DFT results

At the r2SCAN level, Ti3CSbN [P-3m1] shows a 3d-projected local density of states at the Fermi level per eV per titanium atom of 0.85, a 2p-projected local density of states at the Fermi level per eV per carbon atom of 0.078, a 5s-projected local density of states at the Fermi level per eV per antimony atom of 0.033, a 5p-projected local density of states at the Fermi level per eV per antimony atom of 0.36 and a 2p-projected local density of states at the Fermi level per eV per nitrogen atom of 0.12.

According to r2SCAN, Zn2GaAl5 [Cmcm] has a 3d-projected local density of states at the Fermi level per eV per zinc atom of 0.012, a 4s-projected local density of states at the Fermi level per eV per gallium atom of 0.080, a 4p-projected local density of states at the Fermi level per eV per gallium atom of 0.30 and a 3p-projected local density of states at the Fermi level per eV per aluminum atom of 0.25.

At the r2SCAN level, Zr2Au3Al2 [C2/m] shows a 4d-projected local density of states at the Fermi level per eV per zirconium atom of 0.82, a 5d-projected local density of states at the Fermi level per eV per gold atom of 0.074 and a 3p-projected local density of states at the Fermi level per eV per aluminum atom of 0.20.

At the r2SCAN level, the La-In-Al compound La3InAl2 [P-3m1] shows a 5d-projected local density of states at the Fermi level per eV per lanthanum atom of 0.36, a 4f-projected local density of states at the Fermi level per eV per lanthanum atom of 0.048, a 5s-projected local density of states at the Fermi level per eV per indium atom of 0.033, a 5p-projected local density of states at the Fermi level per eV per indium atom of 0.13 and a 3p-projected local density of states at the Fermi level per eV per aluminum atom of 0.15.

According to r2SCAN, the Mg-Cu-Ag-Zn compound Mg2Cu2AgZn5 [P4/mbm] has a 3d-projected local density of states at the Fermi level per eV per copper atom of 0.053, a 4d-projected local density of states at the Fermi level per eV per silver atom of 0.067 and a 3d-projected local density of states at the Fermi level per eV per zinc atom of 0.007.

According to r2SCAN+rVV10, terbium antimonide (Tb5Sb3) [P6_3/mcm] has a 5d-projected local density of states at the Fermi level per eV per terbium atom of 0.97, a 5s-projected local density of states at the Fermi level per eV per antimony atom of 0.006 and a 5p-projected local density of states at the Fermi level per eV per antimony atom of 0.082.

According to r2SCAN, ruthenium arsenide (Ru2As3) [C2/m] has a 4d-projected local density of states at the Fermi level per eV per ruthenium atom of 0.52, a 4s-projected local density of states at the Fermi level per eV per arsenic atom of 0.015 and a 4p-projected local density of states at the Fermi level per eV per arsenic atom of 0.16.

At the r2SCAN level, the Ba-Rh-Au compound Ba8Rh3Au2 [C2/m] shows a 5d-projected local density of states at the Fermi level per eV per barium atom of 0.51, a 4d-projected local density of states at the Fermi level per eV per rhodium atom of 0.13 and a 5d-projected local density of states at the Fermi level per eV per gold atom of 0.015.

At the r2SCAN level, nickel monoaluminide [C2/m] shows a 3d-projected local density of states at the Fermi level per eV per nickel atom of 0.41 and a 3p-projected local density of states at the Fermi level per eV per aluminum atom of 0.23.

According to r2SCAN, the Ca-Mg-Zn compound Ca2Mg6Zn [C2/m] has a 3d-projected local density of states at the Fermi level per eV per calcium atom of 0.69 and a 3d-projected local density of states at the Fermi level per eV per zinc atom of 0.004.

According to r2SCAN+rVV10, yttrium zirconium antimonide (YZrSb) [P4/nmm] has a 4d-projected local density of states at the Fermi level per eV per yttrium atom of 1.01, a 4d-projected local density of states at the Fermi level per eV per zirconium atom of 0.87, a 5s-projected local density of states at the Fermi level per eV per antimony atom of 0.005 and a 5p-projected local density of states at the Fermi level per eV per antimony atom of 0.041.

According to r2SCAN+rVV10, LaSbTe [I4/mmm] has a 5d-projected local density of states at the Fermi level per eV per lanthanum atom of 0.029, a 4f-projected local density of states at the Fermi level per eV per lanthanum atom of 0.034, a 5s-projected local density of states at the Fermi level per eV per antimony atom of 0.028, a 5p-projected local density of states at the Fermi level per eV per antimony atom of 0.23, a 5s-projected local density of states at the Fermi level per eV per tellurium atom of 0.004 and a 5p-projected local density of states at the Fermi level per eV per tellurium atom of 0.25.